Simulation summary

We ran PET-OMat-S (machine-learned potential) on AlGaMn₄ (space group Cmmm) (-3.6% biaxial strain in the (001) plane) and found that its strain energy per atom is 40.99 meV/atom and its ⟨σ_∥⟩ (tension positive) is -17.36 GPa.

When a ZrGe (110)/Bi₂OS₂ (001) Schottky contact is calculated with r2SCAN+rVV10 with HSE06 band edges (remark: this method failed a lab check: a barrier's change between two metals on one substrate), the φ_Bp is 1.51 eV.